DFT results

YTlB2O6 (R-3, rhombohedral) | HSE06+BSE | binding energy of the first direct exciton 0.871 eV | lowest optically allowed excitonic transition energy 3.921 eV | RI at 589 nm (incl. excitons) 1.998
NaNCO (R3m, rhombohedral) | G0W0+BSE | binding energy of the first direct exciton 2.355 eV | lowest optically allowed excitonic transition energy 5.993 eV | RI at 589 nm (incl. excitons) 1.484 [observed: refractive index 1.627 (F5_1 type, at 589 nm, along c)]
Si2H2Cl4 (P21/c, monoclinic), under 4 GPa | HSE06+BSE | binding energy of the first direct exciton 1.321 eV | lowest optically allowed excitonic transition energy 4.423 eV | RI at 589 nm (incl. excitons) 1.966
C6HF2N3O6 (C2, monoclinic), under 1.5 GPa | G0W0+BSE | binding energy of the first direct exciton 3.778 eV | lowest optically allowed excitonic transition energy 4.372 eV
MgSnF6 (P4/mmm, tetragonal), P4/mmm site ordering, fraction of unlike pairs = 67% | HSE06+BSE | binding energy of the first direct exciton 1.346 eV | RI at 589 nm (incl. excitons) 1.451
Na3TaS4 (P-43m, cubic) | HSE06+BSE | binding energy of the first direct exciton 2.632 eV | lowest optically allowed excitonic transition energy 1.856 eV
SiO2 (I-42d, tetragonal) | HSE06+BSE | binding energy of the first direct exciton 1.356 eV | RI at 589 nm (incl. excitons) 1.545 [observed: SiO2 (quartz, P3121): refractive index 1.55 (average index); SiO2 (α-quartz, P3121): exciton binding energy 0.6 eV (single crystal, approximate, absorption edge minus first exciton peak)]
KAgF2 (P63/mmc, hexagonal) | HSE06+BSE | binding energy of the first direct exciton 1.761 eV
SrO2 (Immm, orthorhombic), under 7.5 GPa | HSE06+BSE | binding energy of the first direct exciton 1.872 eV | RI at 589 nm (incl. excitons) 1.808
MgAg2F8 (I422, tetragonal) | G0W0+BSE | binding energy of the first direct exciton 3.217 eV
ethylene glycol (C2H6O2) | HSE06+BSE | binding energy of the first direct exciton 1.975 eV | lowest optically allowed excitonic transition energy 6.063 eV | RI at 589 nm (incl. excitons) 1.605
ScO2 (C2/m, monoclinic), biaxially strained by +2.4% in the (001) plane, cell otherwise fixed | HSE06+BSE | binding energy of the first direct exciton 0.858 eV | lowest optically allowed excitonic transition energy 4.423 eV | RI at 589 nm (incl. excitons) 2.210
tetragonal LaVO4 (I41/amd, tetragonal) | HSE06+BSE (remark: doubtful) | binding energy of the first direct exciton 1.051 eV | lowest optically allowed excitonic transition energy 4.086 eV | RI at 589 nm (incl. excitons) 2.103
BaCN2 (R-3m), +0.5% biaxial strain in the (0001) plane | G0W0+BSE | binding energy of the first direct exciton 1.343 eV | lowest optically allowed excitonic transition energy 4.962 eV | RI at 589 nm (incl. excitons) 1.873
LuSc3O6 (R-3, rhombohedral) | HSE06+BSE (remark: doubtful) | binding energy of the first direct exciton 0.558 eV | lowest optically allowed excitonic transition energy 5.358 eV | RI at 589 nm (incl. excitons) 2.088
Li3AgAl4O8 (R-3m, rhombohedral) | HSE06+BSE | binding energy of the first direct exciton 1.111 eV | lowest optically allowed excitonic transition energy 4.779 eV | RI at 589 nm (incl. excitons) 1.880
ordered Zr0.75Ti0.25O2 (P-43m, cubic), under 7.5 GPa | G0W0+BSE | binding energy of the first direct exciton 0.577 eV | lowest optically allowed excitonic transition energy 4.931 eV | RI at 589 nm (incl. excitons) 2.331
Li2HfI6 (P-31m, trigonal) | HSE06+BSE | binding energy of the first direct exciton 0.788 eV | lowest optically allowed excitonic transition energy 2.423 eV
LaOH (F-43m, cubic) | HSE06+BSE (remark: doubtful) | binding energy of the first direct exciton 0.456 eV | lowest optically allowed excitonic transition energy 4.558 eV | RI at 589 nm (incl. excitons) 2.273
orthorhombic SiS2 (Ibam, orthorhombic) | HSE06+BSE | binding energy of the first direct exciton 1.295 eV | reflectance at 589 nm 13.20 % | refractive index at 589 nm 2.142
Ba2SrWO6 (Fm-3m, cubic) | G0W0+BSE | binding energy of the first direct exciton 0.878 eV | RI at 589 nm (incl. excitons) 2.180
Ca2Ti2SnO8 (C2/m, monoclinic), under uniaxial strain of -1.5% in the [001] direction | HSE06+BSE | binding energy of the first direct exciton 1.131 eV | lowest optically allowed excitonic transition energy 3.901 eV | RI at 589 nm (incl. excitons) 2.132
PNO2F6 (Cmmm, orthorhombic), under 2 GPa | HSE06+BSE | binding energy of the first direct exciton 2.919 eV | lowest optically allowed excitonic transition energy 4.024 eV | RI at 589 nm (incl. excitons) 1.476
KBO2 (C2/m, monoclinic) | G0W0+BSE | binding energy of the first direct exciton 1.138 eV | RI at 589 nm (incl. excitons) 1.547 [observed: KBO2 (hexagonal, R-3c): refractive index 1.45 (at 589 nm, along c)]